Computed values

Compound; Symmetry; Theory; Result
rhombohedral Li4SiB; R-3m; GGA-PBE; cell volume (hexagonal axes, 36 atoms) 463.0 Å³
rhombohedral SrU2O7; R-3m; r²SCAN; "cell volume (hexagonal axes) 400.8 Å³; number of formula units Z 3"
theta-TaN; P-6m2; PET-OMAD-S (machine-learned potential); "cell volume 21.27 Å³; number of atoms in the cell 2"
hexagonal Sn2CGe; P6_3mc; GGA-PBE; cell volume (Z = 2) 180.9 Å³
rhombohedral BiAlO3; R3m; GGA-PBE; "cell volume (hexagonal axes) 172.2 Å³; number of formula units Z 3"
trigonal ScInN2; P3m1; MS2; cell volume (4 atoms) 60.20 Å³
rhombohedral MgLa2FeO6; R-3; GGA-PBEsol; cell volume (hexagonal axes, 30 atoms) 339.0 Å³
cubic Cs2PtF6; Fm-3m; r²SCAN; "cell volume (36 atoms) 736.9 Å³; volume per atom 20.47 Å³"
orthorhombic PdCu3Ag5; Imm2; N12; "cell volume 271.7 Å³; number of atoms in the cell 18"
Sr3Lu2Si3O12; Ia-3d; r²SCAN; "cell volume (Z = 8) 2074 Å³; volume per atom 12.96 Å³"
hexagonal BaCaAs2; P-6m2; HSE; "cell volume 126.0 Å³; number of atoms in the cell 4"
tetragonal Ca2PbSnF8; P4mm; SevenNet-l3i5+D3(BJ) (machine-learned potential); "cell volume 186.0 Å³; number of formula units Z 1"
monoclinic TiOF2; C2/c; r²SCAN; "cell volume 207.2 Å³; number of formula units Z 4"
monoclinic NiTi2S4; C2/m; r2SCAN+rVV10; "cell volume 224.3 Å³; number of formula units Z 2; volume per atom 16.02 Å³"
orthorhombic Fe3Co3Ni2; Immm; GGA-PBEsol; "cell volume 173.4 Å³; number of atoms in the cell 16"
Sn3BiSbSe6; P312; r2SCAN-L; cell volume (Z = 1) 326.1 Å³